Simulation summary

Al<sub>3</sub>AsSe<sub>3</sub> (Cm, no. 8) / r2SCAN+rVV10 / b-axis hole mass m<sub>h</sub>,b 0.36 m0 / hole effective mass at 4 degrees from the crystallographic a direction 2.9 m0 / hole effective mass at 4° from the normal to the ab plane 15 m0
Sc2AsSe (Imma), spin-orbit: if heavy / r2SCAN with the coupling to phonons / Sommerfeld coefficient γ (r2SCAN, SOC-corrected where applicable) 4.98 mJ/(mol K²)
P-6m2 NbN(10-10) on Im-3m Nb(100) / r2SCAN+rVV10 / separation work 3.84 J m-2 / shortest nearest-neighbor distance across the interface 2.04 Å / ΔΦ (NbN relative to Nb) 1.85 eV
ZrNa<sub>2</sub>PoO<sub>6</sub> (R-3, no. 148) / HSE06 / theoretical VBM–CBM gap 2.65 eV
AlSr<sub>2</sub>O<sub>4</sub> (I4/mmm, no. 139) / r²SCAN / shear modulus μ 64.0 GPa / tensile modulus 164 GPa / Poisson's ratio σ 0.28 / crystal density 4.91 g/cm^3 / modulus of hydrostatic compression 125 GPa / universal elastic anisotropy index 0.26
Zn<sub>3</sub>K<sub>2</sub>SiAs<sub>4</sub> (C222, no. 21) / r²SCAN / ΔH<sub>f</sub> -0.45 eV per atom
MoMg<sub>3</sub>N<sub>4</sub> (Pmn2<sub>1</sub>, no. 31) / HSE06 with spin-orbit coupling where it matters, averaged at 300 K, over all directions / average hole effective mass (HSE06) 2.04 m0
HfZn<sub>2</sub>O<sub>4</sub> (C2/m, no. 12), T/K = 300 / r²SCAN / phonon thermal conductivity (κ<sub>ph</sub>) 12 W/(m·K) / monoisotopic lattice thermal conductivity 13 W/(m·K) / phonon thermal conductivity for a grain size of 100 nm 6.9 W/(m·K) / thermal diffusivity α (lattice only) 4.8 mm²/s / constant-volume heat capacity 2.57 MJ/(m³ K) / heat-capacity-weighted anharmonic phonon linewidth as a percentage of frequency 2.2
Al<sub>2</sub>Ca<sub>2</sub>Te<sub>5</sub> (P-3m1, no. 164) / r2SCAN+D3(BJ) / lattice parameter a 4.322 Å / c-axis lattice parameter 18.16 Å / crystal density 4.362 g/cm^3 / mean nearest-neighbor separation 2.751 Å
LiNpO<sub>6</sub>As (P-1, no. 2) / r²SCAN / electron DOS effective mass 2.9 m0 / effective density of states for electrons at T = 300 K 1.2e+20 cm^-3 / spacing of the two lowest conduction bands in the spin channel of the CBM 0.10 eV / energy of the opposite-spin conduction band minimum above the CBM 0.30 eV / m*<sub>DOS</sub>,h 25 m0 / valence-band effective DOS at 300 K 3.1e+21 cm^-3
AlY<sub>5</sub> (C2/m, no. 12) / r²SCAN / d ln μ/d ln V of the magnetic moment μ 0.45 / modulus of hydrostatic compression 44.2 GPa
Fe<sub>2</sub>Gd<sub>5</sub>B<sub>6</sub>(10-11) surface (R-3m, no. 166), outermost layer Gd, subsurface 2 B and Gd and, on the other side, outermost layer Gd, subsurface 2 B and Fe / r²SCAN / mean surface excess energy per unit area 1.62 J m-2 / mean tensile surface stress averaged over in-plane directions 1.5 N/m
Ru<sub>3</sub>Ta<sub>2</sub> (I4/mmm, no. 139) / r²SCAN (remark: metallic, and in good metals electrons carry most of the heat) / ratio of bulk to shear moduli (K/G) 2.79 / speed of longitudinal sound waves 5.14 km s⁻¹ / transverse speed of sound 2.53 km s⁻¹ / average speed of sound 2.84 km s⁻¹ / T<sub>D</sub> 339 K / minimum lattice thermal conductivity κ<sub>min</sub> 0.91 W/(m·K)
La2AgAlS5 (Cmc21) / r²SCAN (remark: signs depend on the cell's orientation) / piezoelectric strain coefficient d<sub>15</sub> -1.2 pC/N / piezoelectric strain coefficient d<sub>24</sub> 15.6 pC/N / piezoelectric strain coefficient d<sub>31</sub> -2.8 pC/N / piezoelectric strain coefficient d<sub>32</sub> 11.6 pC/N / piezoelectric strain coefficient d<sub>33</sub> -6.2 pC/N
Al<sub>4</sub>AgCu<sub>3</sub>O<sub>8</sub> (R-3m, no. 166) / HSE06 / lattice parameter a 5.725 Å / c-axis lattice parameter 17.29 Å / crystal density 5.425 g/cm^3 / mean nearest-neighbor separation 1.890 Å
LaTmS3 (P21/m) / r2SCAN shifted to the HSE06 gap (remark: 4f levels left out) / theoretical optical absorption onset relative to E<sub>g</sub> 0.93 eV / photon energy at which the direct absorption coefficient reaches 10 μm⁻¹ 3.46 eV / direct absorption coefficient at 589 nm 0.27 per μm / photovoltaic efficiency limit of a 0.5 μm film from direct optical transitions 9.9 %